Computed values

Formula, Symmetry, Case, Theory, Remark, Formation energy E_f [eV]
N6Nb5, P63/mcm, "Vac_N^0 defect, N-rich", r²SCAN, -, 2.67
Cd4MgO8Zn3, P3m1, "Vac_Zn^0 defect (site 1 of 3), 48-atom cell, from the pure elements", PET-OMat-S (machine-learned potential), -, 5.03
InSb5Se4Te5, -, "neutral Sb-on-Se antisite (site 1 of 4) in a sheet, 30-atom cell, from the pure elements", HSE06, doubtful: it includes the strain energy of another functional's geometry, 1.11
Mg4Pt15Sb, P4/mmm, "Vac_Pt^0 defect, site 1c at 0.5 0.5 0, Pt-rich", r²SCAN, -, 0.09